r2SCAN predicts that LiCuMgGeTe$_{4}$ (I$\bar{4}$) has a ρ of 4.72 g/cm³, an energy above the convex hull of competing phases of 21 meV per atom and a cohesive energy of 3.05 eV atom⁻¹.